Simulation summary

r2SCAN meta-GGA predicts that O5P2 (Fdd2, orthorhombic) has a total magnetic moment of 0.00 μB per formula unit.
r2SCAN meta-GGA predicts that S4SnZn2 (I-4, tetragonal) has a total magnetic moment of 0.00 μB per formula unit.
rev-vdW-DF2 gives KNaBaH4 (I4mm) a total magnetic moment of 0.00 μB per formula unit.
r2SCAN meta-GGA gives YBiTe3 (R-3m) a total magnetic moment of 0.00 μB per formula unit.